We ran AM05 on the Hf-Ti-Fe-Ni compound Hf5TiFe4Ni2 (space group I4/mmm) (remark: doubtful: it includes the strain energy of another functional's geometry) and found that its mixing enthalpy with respect to P4/mmm Hf3Fe2Ni and P4/mmm Ti3Fe2Ni is 7.377 meV per atom.